DFT results

## Au6ZnZr (C2/m)
r²SCAN results
unit cell volume (16 atoms): 280.0 Å³